Simulation summary

With HSE06 + SOC, we obtain for holes in BeCdSi2P4 (space group I-4) a (S²σ/τ)_max at room temperature subject to abs(S) ≥ 100 μV/K of 14 ×10¹⁰ W/(m K² s).
Calculations on C14H24Si2 (space group C2/m) (at 1 GPa) with r2SCAN+rVV10 (remark: doubtful) yield a hole effective mass mh* harmonically averaged over directions of 2.320 m_0.
With r2SCAN with HSE06 band edges, we obtain for Ga vacancy in GaPSeS3 (space group P1) (remark: further charges may be stable) a photoluminescence linewidth at room temperature for recombination of a valence-band hole with the defect in charge state -2 of 0.54 eV.
Calculations on p-type transport in TiZrO4 (space group P2/c) with r2SCAN + SOC yield an absolute Seebeck coefficient S(T = 600 K) at doping level N = 1e+18 cm⁻³ of 797 uV/K, an absolute Seebeck coefficient S(T = 600 K) at doping level N = 1e+19 cm⁻³ of 599 uV/K, an absolute Seebeck coefficient S(T = 600 K) at doping level N = 1e+20 cm⁻³ of 403 uV/K and an absolute Seebeck coefficient S(T = 600 K) at doping level N = 1e+21 cm⁻³ of 222 uV/K.
With r²SCAN, we obtain for AgAl(SeO4)2 (space group C2/m) a dE_g/dP of 16.8 meV/GPa, a theoretical slope of Eg versus the natural logarithm of volume of -0.62 eV and a bulk modulus of 36.6 GPa.
With vdW-DF2, we obtain for a sheet of In2Ga2Se3Te (space group Pm) (1 layer) a cleavage energy Ecl of 0.17 J/m2.
Calculations on Tl6SeI2Br2 (space group C2/m) with r2SCAN+rVV10 yield a theoretical bandgap of 1.59 eV.
With r2SCAN + SOC, we obtain for Cd2SnSiAs4 (space group I-4) (remark: The undoped crystal's own electrons and holes change the coefficient by 10 μV/K or more up to 10¹⁸ per cm³ at 600 K and up to 10¹⁹ at 900 K, and the second set's often at heavier doping and lower temperature too. Those values hang on the gap, and on giving electrons and holes the same relaxation time. r2SCAN usually makes a gap too narrow. HSE06 gives these bands a gap of 0.89 eV) a S_undoped(300 K) of -701 uV/K, a S_undoped(600 K) of -335 uV/K and a S_undoped(900 K) of -216 uV/K.